{"formula": "Zn₄YBa", "sg": "P6/mmm", "xc": "DFT (r2SCAN)", "density of states at the Fermi energy [per eV per atom]": 0.67}